Simulation summary

compound; theory; interface spacing [Å]
Ce(111) bonded to LiF(001); r2SCAN+rVV10; 2.91